Simulation summary

Compound, Symmetry, Theory, Density [g/cm^3], Mean nearest-neighbour distance [Å], Lattice constant a [Å], Cell length c [Å], ⟨d⟩ from the La site to its 6 NNs [Å], measured
rhombohedral La2S3, R-3, r²SCAN, 3.927, 2.865, 7.372, 20.16, 2.907, "La2S3 (cubic, I-43d): density = 5.01 g/cm³ (theoretical density)"